crystal & symmetry & functional & result \\
\hline
Al$_2$AuNb & P4/mmm & DFT (PBEsol) & conventional cell volume (4 atoms) 63.58 Å³ \\
inverse spinel Ga$_2$FeO$_4$ & Imma & PBE+U & conventional cell volume (Z = 4) 304.4 Å³; volume per atom 10.87 Å³ \\
GaInTi$_6$ & P-6m2 & r2SCAN meta-GGA & conventional cell volume 137.7 Å³; number of formula units Z 1 \\
ferroelectric orthorhombic hafnia & - & SevenNet-l3i5 (machine-learned potential) & conventional cell volume (Z = 4) 135.3 Å³ \\
defect zinc-blende Si$_3$P$_4$ & - & r2SCAN meta-GGA & conventional cell volume (7 atoms) 130.8 Å³; volume per atom 18.68 Å³ \\
GaTi$_3$O & Cmcm & r2SCAN meta-GGA & conventional cell volume 268.4 Å³; number of atoms in the cell 20 \\
ditantalum silicide & I4/mcm & TM & conventional cell volume 190.8 Å³; number of formula units Z 4 \\
Ni$_2$Pt & P-3m1 & DFT (PBE) & conventional cell volume (3 atoms) 38.49 Å³ \\